Calculated properties

| crystal | symmetry | theory | remark | result |
|---|---|---|---|---|
| Cr5Ge | P42/mmc | DFT-r2SCAN | - | magnetic moment 0.00 μB/formula unit |
| Bi2Sb2S3 | R-3m, No. 166 | vdW-DF-cx | - | magnetic moment 0.00 μB/formula unit |
| Au3V | R-3m, No. 166 | DFT-HSE06 | another spin order may be lower | magnetic moment per formula unit 3.22 μB |
| Ga2Co4MnMo | P4/mmm, No. 123 | DFT-r2SCAN | - | total spin moment per formula unit 0.00 μB |
| Ni3Cs2F8 | C2/m, No. 12 | r²SCAN+U | the magnetic order is undecided | total magnetic moment per formula unit 2.00 μB |
| Al3CuCoRu | Amm2, No. 38 | DFT-PBE | - | total spin moment 0.46 μB per formula unit |
| BiOsCa2O6 | R-3, No. 148 | DFT-PBEsol | doubtful: the cell isn't fully relaxed; another spin order may be lower | total magnetic moment per formula unit 2.87 μB |
| Co2ZrP2 | I4/mmm, No. 139 | DFT (LDA) | other calculations of this phase find no net moment | total spin moment per formula unit 1.04 μB |